Calculated properties

[r2SCAN+rVV10 shifted to the HSE06 gap] triclinic C₃₀H₂₄N₆ (P1̄): long-wavelength refractive index = 1.97, ε_inf = 3.90, real refractive index (589 nm) = 2.31, birefringence in the long-wavelength limit = 0.710, Δn(589 nm) = 1.365, direct absorption onset at α = 1 μm⁻¹ = 2.57 eV